Calculated properties

Crystal	Symmetry	Case	Method	Remark	Result
Zr3Ti3Au2	Pmm2	-	DFT (r2SCAN)	-	calculated band-gap energy 0.0 eV
AuInS (gold indium sulfide)	P2_1/c	indium-on-sulfur antisite (In_S)	r2SCAN with HSE06 band edges	further charges may be stable	free-to-bound emission linewidth at 300 K (hole capture in charge state +2) 0.22 eV
MnSb4 (manganese antimonide)	Fmmm	-	DFT (r2SCAN)	-	electronic DOS in a window of about ±0.4 eV centered on the Fermi energy 0.498 states/eV per atom; maximum local spin moment 3.717 μB
LiGe (lithium germanide)	P4/mmm	-	DFT (r2SCAN)	-	formation energy -0.3 eV atom⁻¹
Rh2SiSe5	P2/m	-	r2SCAN+rVV10	-	formation energy -0.6 eV atom⁻¹
AlNbO3 (aluminum niobium oxide)	P2_1	-	DFT (r2SCAN)	-	B0 166 GPa
strontium yttrium oxide	Cmcm	missing oxygen atom (v_O), 4c position, (x, y, z) = (0, 0.45, 0.25), growth chemical potentials minimizing the defect's E_form	r2SCAN with HSE06 band edges	further charges may be stable	E_form (EF at midgap) -1.48 eV
TiFeSb	F-43m	-	DFT (r2SCAN)	-	density ρ 6.94 g/cm^3; E_hull (compound itself excluded from the hull) 22 meV atom⁻¹; cohesive energy (E_coh) 4.32 eV atom⁻¹; electronic density of states at the Fermi level N(EF) 0.40 per eV per atom
MgZrPbO5 (magnesium zirconium lead oxide)	P-1	-	DFT (r2SCAN)	-	me* 0.45 m_e
Cs2TlNiOF5	I4mm	-	hybrid DFT (HSE06)	-	calculated direct gap Eg^dir 2.94 eV; bandgap calculated with spin–orbit coupling (SOC) 2.93 eV
Lu2InSe (lutetium indium selenide)	R-3m	keeping the Sc2InSe lattice	DFT (r2SCAN)	-	ρ0λ within the basal plane 17.48 10⁻¹⁶ Ω m²; out-of-plane (c-axis) ρλ product 16.37 10⁻¹⁶ Ω m²
YBi(AsO4)2	I-4m2	-	DFT (r2SCAN)	-	mean longitudinal optical phonon energy 54 meV
Sr2Pt4GaGe3 (strontium platinum gallium germanide)	P-4m2	-	DFT (r2SCAN)	-	resistivity × MFP, worst axis 33.4 ×10⁻¹⁶ Ω m²
Mg-Hf-Pd compound MgHf4Pd15	P4/mmm	-	DFT (r2SCAN)	-	Hf 5d projected DOS at the Fermi level (states/eV per Hf atom) 0.25; Pd 4d projected DOS at the Fermi level (states/eV per Pd atom) 0.10
Mg3Ga2Cr12Se24 (magnesium gallium chromium selenide)	I-4m2	-	DFT (r2SCAN)	-	shortest Ga–Se bond length 2.42 angstrom; shortest Cr–Se bond length 2.48 angstrom; shortest Mg–Se bond length 2.53 angstrom
CoPd5Pb2Bi2Se4	P1	-	DFT (r2SCAN)	the magnetic order is undecided	largest atomic magnetic moment 1.69 μB; magnetisation μ0M 0.06 T; absolute value of the spin polarization at EF 19 %; energetic preference for ferromagnetism over the lowest-lying alternative ordering 0.0 meV per magnetic atom